First-principles data

GaPO2S2 (C2) was studied in DFT (r2SCAN), where its refractive index n for polarisation along θ = 30° from z, φ = 180° from x equals 1.858, its nb equals 1.886 and its refractive index n for polarisation along θ = 60° from z, φ = 0° from x equals 1.995. Cs3Al2H9 (cesium aluminum hydride) (P6_3/mmc, #194) was studied in r2SCAN shifted to the HSE06 gap, where its refractive index at 589 nm (E ⊥ c) equals 1.75 and its index of refraction for c-polarized light (589 nm) equals 1.78. Ti2RhGe2 (titanium rhodium germanide) (P4/mbm, #127) was studied in DFT (r2SCAN), where its bulk modulus B equals 164 GPa. the Ca-Mg-Ag compound CaMgAg2 (P4/mmm, #123) was studied in DFT (r2SCAN), where its elastic constant C11 equals 67.6 GPa, its elastic constant C12 equals 45.3 GPa, its elastic constant C13 equals 39.3 GPa, its elastic constant C33 equals 87.8 GPa, its elastic constant C44 equals 25.2 GPa and its elastic constant C66 equals 41.6 GPa.